Simulation summary

Calculations on SnTiSSe₃ (space group Pm, #6) with optB86b-vdW yield a cell volume (Z = 1) of 142.1 Å³.

Calculations on CrVO4-type GaPO₄ with r²SCAN yield a unit cell volume of 247.2 Å³ and a number of atoms in the cell of 24.

Calculations on MoWN (space group Pmmn, #59) with MS-B86bl yield a volume of the unit cell of 72.09 Å³, a number of atoms in the cell of 6 and a volume per atom of 12.01 Å³.

Calculations on TiPt₃S₈ (space group C2/m, #12) with rVV10 yield a unit cell volume (Z = 2) of 470.9 Å³.

With r²SCAN, we obtain for Cs₂InF₅ (space group P4/mmm, #123) a unit cell volume of 188.6 Å³ and a number of formula units Z of 1.

With r²SCAN, we obtain for TaFeGe (space group P6̄2m, #189) a cell volume V of 129.7 Å³ and a number of formula units Z of 3.

Calculations on PbHg₄Se₅ (space group Imm2, #44) with GGA-PBEsol yield a conventional cell volume (Z = 2) of 611.9 Å³.

Calculations on bcc Sr with PET-OMAD-S (machine-learned potential) yield a cell volume (2 atoms) of 102.1 Å³.

Calculations on V₅Cu (space group Cmmm, #65) with vdW-DF-cx yield a volume of the unit cell (12 atoms) of 154.4 Å³.

With r²SCAN, we obtain for LiMg₆Ga (space group Amm2, #38) a cell volume V of 333.6 Å³, a number of atoms in the cell of 16 and a volume per atom of 20.85 Å³.

Calculations on Sn₂Si₃Ge₅ (space group I4̄m2, #119) with PET-MAD-S 1.6 (machine-learned potential) yield a unit cell volume of 482.8 Å³ and a number of formula units Z of 2.

Calculations on CaPbTl₂Se₂Br₂ (space group R3m, #160) with r²SCAN+rVV10 yield a unit cell volume (hexagonal axes, 24 atoms) of 761.3 Å³.

With r²SCAN, we obtain for ZrW₂MoN₄ (space group P3m1, #156) a unit cell volume of 84.51 Å³, a number of atoms in the cell of 8 and a volume per atom of 10.56 Å³.

Calculations on Ba₈Mo₈O₂₃ (space group P4/mmm, #123) with r²SCAN yield a unit-cell volume (Z = 1) of 534.3 Å³.

With GGA-PBEsol, we obtain for MgSc₂C₂ (space group P6̄m2, #187) a cell volume V of 76.83 Å³ and a number of atoms in the cell of 5.

With GGA-PBE, we obtain for LaAgNi (space group P6̄m2, #187) a cell volume of 67.52 Å³, a number of atoms in the cell of 3 and a volume per atom of 22.51 Å³.

Calculations on LaCoGe₃ (space group I4mm, #107) with r²SCAN yield a unit cell volume (10 atoms) of 185.8 Å³.

Calculations on V₂OsB₂ (space group Pmmn, #59) with r²SCAN yield a unit-cell volume of 99.90 Å³ and a number of atoms in the cell of 10.

Calculations on Ba2ZnP2 (space group Ibam) with GGA-PBE yield a cell volume (Z = 4) of 576.8 Å³.

With GGA-PBEsol, we obtain for SnGe₃O₈ (space group C2, #5) a cell volume of 368.7 Å³ and a number of formula units Z of 2.

With PET-MAD-S 1.6 (machine-learned potential), we obtain for ordered BaSe₀.₂₅Te₀.₇₅ (space group Pmmm, #47) a cell volume (8 atoms) of 334.4 Å³.

With BEEF-vdW, we obtain for WSn₄C₅ (space group P3m1, #156) a cell volume of 159.0 Å³ and a number of atoms in the cell of 10.

Calculations on CuZn₂AlSe₄ (space group Pm, #6) with PET-OMat-S+D3(BJ) (machine-learned potential) yield a unit cell volume of 176.4 Å³, a number of formula units Z of 1 and a volume per atom of 22.05 Å³.

With GGA-PBEsol, we obtain for ScAlPAs (space group Cc) a unit cell volume of 382.0 Å³ and a number of formula units Z of 4.